Cd$_2$SnSiP$_4$ (No. 82) by derived from a search for surface states (r2SCAN) (remark: may differ on a face or cut of like energy) → surface-to-bulk band gap ratio (semilocal DFT) 70 %